Computed values

r2SCAN predicts that a (100)-oriented C15 LaMg2 surface (La-terminated, with 2 Mg beneath and, on the other side, terminated by 2 Mg, with La beneath) has an averaged surface energy E_surf of 0.94 J m⁻² and a mean surface stress (f_xx + f_yy)/2 (tension positive) of 0.4 N/m. r2SCAN gives the (101) surface of layered perovskite Sr2RuO4 in I4/mmm (ending in half a plane of Sr over O) an averaged surface energy E_surf of 1.25 J m⁻² and a mean surface stress (f_xx + f_yy)/2 (tension positive) of 0.7 N/m.